Computed values

1. GaAg3Au12 (P4/mmm, tetragonal), neutral gold-on-silver antisite (site 1 of 2), supercell of 32 atoms: r2SCAN+D3(BJ)+SOC mean density of states in a window of roughly ±0.4 eV centred on EF 0.313 states/eV per atom
2. Ca2Ni3ZnSi4 (C222): mTASK mean density of states in a window of roughly ±0.4 eV centred on EF 0.383 states/eV per atom
3. ZnCu8La3 (P3m1, trigonal), neutral zinc-on-copper antisite (next to 6 Cu, 5 La and 1 Zn), supercell of 36 atoms: DFT-r2SCAN mean density of states in a window of roughly ±0.4 eV centred on EF 0.535 states/eV per atom
4. CuBaN (P4_2/mmc, tetragonal), neutral nitrogen vacancy, supercell of 24 atoms: DFT-PBEsol mean density of states in a window of roughly ±0.4 eV centred on EF 0.312 states/eV per atom
5. Ni4YB (P6/mmm, hexagonal): DFT (LDA) mean density of states in a window of roughly ±0.4 eV centred on EF 0.589 states/eV per atom
6. GaNiRuMg (F-43m, cubic), neutral nickel-on-gallium antisite, supercell of 32 atoms: OFR2 mean density of states in a window of roughly ±0.4 eV centred on EF 0.578 states/eV per atom
7. Hf3CdC2 (P63/mmc): DFT-r2SCAN mean density of states in a window of roughly ±0.4 eV centred on EF 0.325 states/eV per atom
8. Ca3Cu4Ga4 (I-43m), Pt substituting for Cu, 1 in 16: r2SCAN+SOC mean density of states in a window of roughly ±0.4 eV centred on EF 0.427 states/eV per atom